First-principles data

Formula & Symmetry & Theory & Result \\
\hline
AgFe(SO$_4$)$_2$ & C2/m, no. 12 & r2SCAN+U & elastic tensor component C$_{11}$ 95.0 GPa; elastic tensor component C$_{12}$ 49.5 GPa; elastic tensor component C$_{13}$ 27.6 GPa; elastic tensor component C$_{22}$ 169 GPa; elastic tensor component C$_{23}$ 42.8 GPa; elastic tensor component C$_{33}$ 63.9 GPa \\
Lu$_2$CoGa$_3$ & P$\bar{3}$m1, no. 164 & r²SCAN & elastic tensor component C$_{11}$ 192 GPa; elastic tensor component C$_{12}$ 66.1 GPa; elastic tensor component C$_{13}$ 42.6 GPa; elastic tensor component C$_{33}$ 177 GPa; elastic tensor component C$_{44}$ 58.9 GPa; elastic tensor component C$_{14}$ -3.7 GPa \\
VCoRuRh & Pmmm, no. 47 & r²SCAN & elastic tensor component C$_{44}$ 189 GPa; elastic tensor component C$_{55}$ 176 GPa; elastic tensor component C$_{66}$ 181 GPa \\
Ni$_2$CoTi$_3$(PO$_4$)$_6$ & P1, no. 1 & r2SCAN+U & elastic tensor component C$_{11}$ 207 GPa; elastic tensor component C$_{12}$ 99.2 GPa; elastic tensor component C$_{13}$ 99.3 GPa; elastic tensor component C$_{22}$ 226 GPa; elastic tensor component C$_{23}$ 107 GPa; elastic tensor component C$_{33}$ 231 GPa \\